r²SCAN + spin-orbit coupling run on ordered Cs0.5Rb0.5Se0.5S0.5 [P3m1, No. 156] finished: valence spin splitting = 16 meV, valence spin splitting coefficient α = 0.12 eV Å, conduction spin splitting = 0.00 meV
r²SCAN + spin-orbit coupling run on Sc2S3O9 [P63/m, No. 176] finished: valence spin splitting = 0.00 meV, valence spin splitting coefficient α = 0.00 eV Å, conduction spin splitting = 0.00 meV, conduction spin splitting coefficient α = 0.00 eV Å
r²SCAN + spin-orbit coupling run on Tl2LaBiSe4 [P2/m] finished: valence spin splitting = 0.00 meV, valence spin splitting coefficient α = 0.00 eV Å, conduction spin splitting = 0.00 meV, conduction spin splitting coefficient α = 0.00 eV Å
r²SCAN + spin-orbit coupling run on C15H13ClN4O [P-1, No. 2] finished: valence spin splitting = 0.00 meV, valence spin splitting coefficient α = 0.00 eV Å, conduction spin splitting = 0.00 meV, conduction spin splitting coefficient α = 0.00 eV Å
r²SCAN + spin-orbit coupling run on Cs2RbAs2Cl9 [P-3m1] finished: valence spin splitting = 0.00 meV, valence spin splitting coefficient α = 0.00 eV Å, conduction spin splitting = 0.00 meV, conduction spin splitting coefficient α = 0.00 eV Å
r²SCAN + spin-orbit coupling run on HgTeI [C2/m] finished: valence spin splitting = 0.00 meV, valence spin splitting coefficient α = 0.00 eV Å, conduction spin splitting = 0.00 meV, conduction spin splitting coefficient α = 0.00 eV Å
r²SCAN + spin-orbit coupling run on C13H16O2 [P-1, No. 2] finished: valence spin splitting = 0.00 meV, valence spin splitting coefficient α = 0.00 eV Å, conduction spin splitting = 0.00 meV, conduction spin splitting coefficient α = 0.00 eV Å
r²SCAN + spin-orbit coupling run on cesium thallium oxide (Cs3TlO3) [C2/m, No. 12] finished: valence spin splitting = 0.00 meV, valence spin splitting coefficient α = 0.00 eV Å, conduction spin splitting = 0.00 meV, conduction spin splitting coefficient α = 0.00 eV Å
r²SCAN + spin-orbit coupling run on barium cerium copper chloride (BaCeCu2Cl8) [P-3, No. 147] finished: valence spin splitting = 0.00 meV, valence spin splitting coefficient α = 0.00 eV Å, conduction spin splitting = 0.00 meV, conduction spin splitting coefficient α = 0.00 eV Å
r²SCAN + spin-orbit coupling run on calcium metagermanate [C2/c, No. 15] finished: valence spin splitting = 0.00 meV, valence spin splitting coefficient α = 0.00 eV Å, conduction spin splitting = 0.00 meV, conduction spin splitting coefficient α = 0.00 eV Å
r²SCAN + spin-orbit coupling run on niobium pentafluoride [Pnma, No. 62] finished: valence spin splitting = 0.00 meV, valence spin splitting coefficient α = 0.00 eV Å, conduction spin splitting = 0.00 meV, conduction spin splitting coefficient α = 0.00 eV Å
r²SCAN + spin-orbit coupling run on SnNaClF2 [P21/m, No. 11] finished: valence spin splitting = 0.00 meV, valence spin splitting coefficient α = 0.00 eV Å, conduction spin splitting = 0.00 meV, conduction spin splitting coefficient α = 0.00 eV Å